Simulation summary

Formula, Symmetry, Functional, Inversion energy by HSE06 (negative if inverted) [eV], Band gap by HSE06 with spin-orbit coupling [eV]
Sc₂Y₂Ge₂C, #139, HSE06 with spin-orbit coupling, -1.16, 0.00